Calculated properties

Fr2AgGaF6 (Fm-3m), -1.5% biaxial strain in the (111) plane | HSE06 hybrid DFT | lowest ω_opt(Γ) (< 0 if imaginary): 56.47 1/cm
Cr3N (P6_322), -1.5% biaxial strain in the (0001) plane | HSE06 hybrid DFT | lowest ω_opt(Γ) (< 0 if imaginary): -65.54 1/cm
In2SnBi2 (C2/m) | HSE06 hybrid DFT | lowest ω_opt(Γ) (< 0 if imaginary): 21.90 1/cm
Mn2FeNi (Pmm2), at 4 GPa | DFT (PBEsol) | lowest ω_opt(Γ) (< 0 if imaginary): 151.8 1/cm
Hg4SSeTe2 (I-42m), +1.2% uniaxial strain along [110] | Stillinger-Weber (force field) | lowest ω_opt(Γ) (< 0 if imaginary): 59.24 1/cm
Sr5MgO6 (C2/m), +3% biaxial strain in the (100) plane, other dimensions held | r2SCAN+D3(BJ)-ATM | lowest ω_opt(Γ) (< 0 if imaginary): -137.9 1/cm | average high-frequency dielectric constant: 3.527 | directionally averaged long-wavelength refractive index: 1.878
ScInSn (Cmcm) | PET-MAD-S 1.6 (machine-learned potential) | lowest ω_opt(Γ) (< 0 if imaginary): 41.07 1/cm
Al2ZrTaN4 (P2/m) | SevenNet-0 (machine-learned potential) | lowest ω_opt(Γ) (< 0 if imaginary): 125.1 1/cm
RbMg4Sb3 (P4/mmm) | PET-MAD-S 1.6+D3(BJ) (machine-learned potential) | lowest ω_opt(Γ) (< 0 if imaginary): 52.23 1/cm
MgCdZnTe3 (R3m) | DFT (PBEsol) | lowest ω_opt(Γ) (< 0 if imaginary): 27.94 1/cm
ordered Al0.2Ga0.8As (R3m) | DFT (PBEsol) | lowest ω_opt(Γ) (< 0 if imaginary): 42.90 1/cm
Zn4SnTe5 (I4/mmm) | MACE-MPA-0 (machine-learned potential) | lowest ω_opt(Γ) (< 0 if imaginary): -48.38 1/cm
Mg3Ca (Pm-3m), on the lattice of Mg3Y | WC | lowest ω_opt(Γ) (< 0 if imaginary): 163.5 1/cm
TaVTi4Ga2 (I4/mmm), +1% biaxial strain in the (001) plane | SevenNet-l3i5 (machine-learned potential) (remark: doubtful: it relaxed to a cell whose proportions differ from the given one's by over 8%) | lowest ω_opt(Γ) (< 0 if imaginary): -33.49 1/cm
ZrPd3Au2 (Cmmm), +1% biaxial strain in the (001) plane | r2SCAN meta-GGA | lowest ω_opt(Γ) (< 0 if imaginary): 75.81 1/cm
BaBiO3 (barium bismuthate) (R3) | DFT (PBEsol) | lowest ω_opt(Γ) (< 0 if imaginary): 89.64 1/cm
CaAg4Sb2 (R-3m) | optB88-vdW | lowest ω_opt(Γ) (< 0 if imaginary): 44.40 1/cm
SnFBr (C2/m), at 2 GPa | DFT-LDA | lowest ω_opt(Γ) (< 0 if imaginary): 26.65 1/cm
Hf3GaN2 (Immm) | r2SCAN meta-GGA | lowest ω_opt(Γ) (< 0 if imaginary): -46.89 1/cm
Mg6PtAg (I4/mmm) | DFT (PBEsol) | lowest ω_opt(Γ) (< 0 if imaginary): 49.73 1/cm
SbSeCl (P2_1/m) | SevenNet-0+D3(BJ) (machine-learned potential) | lowest ω_opt(Γ) (< 0 if imaginary): 24.06 1/cm
ordered AlAs0.75Sb0.25 (P-4m2) | GFN1-xTB (tight binding) | lowest ω_opt(Γ) (< 0 if imaginary): -35.11 1/cm
Pb2ZnSnTe4 (P4mm) | DFT (PBEsol) | lowest ω_opt(Γ) (< 0 if imaginary): -94.13 1/cm
Ti5TaCo6 (Cmmm) | EAM (force field) | lowest ω_opt(Γ) (< 0 if imaginary): 13.70 1/cm